We ran DFT (r2SCAN) on GeO$_{2}$Ti$_{2}$ (space group Cmcm, orthorhombic) (remark: the magnetic order is undecided) and found that its net magnetic moment is 0.0 μB per atom.
We ran BEEF-vdW on gadolinium pyrogermanate (space group P4$_{1}$2$_{1}$2, tetragonal) and found that its theoretical band gap is 3.3 eV.
We ran DFT (r2SCAN) on the V-Fe-Ir compound VFeIr$_{2}$ (space group P4/mmm, tetragonal) and found that its volume is 13 Å³ per atom.
We ran DFT (r2SCAN) on the Zr-Cu-Al compound Zr$_{3}$Cu$_{2}$Al (space group P4/mmm, tetragonal) and found that its nearest neighbours (Zr–Cu) is 2.77 Å and its nearest neighbours (Zr–Al) is 2.97 Å.